We ran DFT-r2SCAN on ZrNb₃O₆ in P6₃22, no. 182 and found that its V/N is 12.0 Å^3/atom. We ran DFT-r2SCAN on the (01-12) surface of SrAlC2 in R-3m and found that its specific surface energy is 0.77 J m-2. When NaLaMgWO6 in C2/m is calculated with DFT-r2SCAN, the valence-band separation E_v1 − E_v2 is 0.06 eV. We ran DFT-r2SCAN on BaRhPF in P4/nmm, no. 129 and found that its N_5d(E_F) of Ba in states/(eV·Ba atom) is 0.17, its N_4d(E_F) of Rh in states/(eV·Rh atom) is 0.58, its N_3p(E_F) of P in states/(eV·P atom) is 0.36 and its N_2p(E_F) of F in states/(eV·F atom) is 0.009.